At the DFT (PBEsol) level, triclinic BaGa2In2O10Sr3 (P1) shows a unit cell volume of 266.5 Å³, a number of formula units Z of 1 and a volume per atom of 14.80 Å³. At the r2SCAN+rVV10 level, monoclinic Ca2LaSr3Te6 (C2/m) shows a unit cell volume of 830.2 Å³ and a number of formula units Z of 2. At the PET-OMat-S (machine-learned potential) level, monoclinic IrMoO4 (P2_1/c) shows a unit cell volume of 137.1 Å³ and a number of formula units Z of 2. According to r2SCAN meta-GGA, monoclinic As4LaP2Y5 (C2/m) has a unit cell volume (Z = 2) of 598.0 Å³. At the r2SCAN+rVV10 level, Pb2ZnO2Cl2 (C2/m) shows a unit cell volume of 276.3 Å³ and a number of formula units Z of 2. According to B3PW91, rhombohedral CsGeI3 (R3m) has a unit cell volume (hexagonal axes) of 697.7 Å³, a number of formula units Z of 3 and a volume per atom of 46.51 Å³. According to r2SCAN meta-GGA, trigonal CsKNa2Te2 (P-3m1) has a unit cell volume of 226.3 Å³ and a number of atoms in the cell of 6. According to SevenNet-l3i5 (machine-learned potential), rhombohedral Be4NaP3 (R-3m) has a unit cell volume (hexagonal axes) of 347.2 Å³ and a number of atoms in the cell of 24. According to r2SCAN meta-GGA, monoclinic GeOs2Si (P2_1) has a unit cell volume of 113.3 Å³ and a number of formula units Z of 2. According to PET-OMAD-S (machine-learned potential), AgAlTe2 (I-42d) has a unit cell volume (16 atoms) of 480.2 Å³ and a volume per atom of 30.01 Å³. According to r2SCAN meta-GGA, trigonal IrRhSe6Sr (P312) has a unit cell volume of 213.9 Å³, a number of formula units Z of 1 and a volume per atom of 23.77 Å³. At the r2SCAN+rVV10 level, monoclinic CoMoN3Sr (P2_1) shows a unit cell volume of 174.0 Å³, a number of atoms in the cell of 12 and a volume per atom of 14.50 Å³.